[r2SCAN+rVV10] SrHfSb2 (R3m): energy above hull = 53 meV/atom, cohesive energy = 4.43 eV/atom, states at Fermi level = 0.21 per eV per atom, unenhanced Sommerfeld coefficient = 2.00 mJ/(mol K²), density = 7.06 g/cm³, formation energy with spin-orbit coupling = -0.880 eV/atom
[PBEsol+DMFT] W2CoAg (Pmm2), pressure: 6 GPa: electronic heat capacity coefficient γ = 9.808 mJ/(mol K²)